With r²SCAN+rVV10, we obtain for YIn₂GeTe₄ (P2/m) an energy above hull of 135 meV/atom, a cohesive energy of 3.60 eV/atom, a states at Fermi level of 0.37 per eV per atom, an unenhanced Sommerfeld coefficient of 7.04 mJ/(mol K²), a density of 6.16 g/cm³ and a formation energy with spin-orbit coupling of -0.625 eV/atom.
With PBEsol+DMFT, we obtain for Ni₃AgSn₃ (Cm) an electronic heat capacity coefficient γ of 9.625 mJ/(mol K²).